{"formula": "Ca3TeO6", "sg": "P21/c", "case": "O vacancy, site 4e at 0.17 0.18 0.45", "xc": "DD-RSH-CAM", "remark": "further charges may be stable", "transition level above valence band (+2/0) [eV]": 3.81, "transition level below conduction band (+2/0) [eV]": 3.47}
{"formula": "CuIn", "sg": "P6_3/mmc, hexagonal", "case": "at 20 GPa", "xc": "r2SCAN", "lowest optical phonon at the zone centre (negative if imaginary) [cm⁻¹]": 143.2}